KTc2O2F9 [P2/c] by r2SCAN+rVV10 → unit cell volume (Z = 2) 376.3 Å³